Simulation summary

r2SCAN meta-GGA gives Ru7Nb3O20 (ruthenium niobium oxide) in Pmmn a cell volume V (Z = 2) of 655.8 Å³.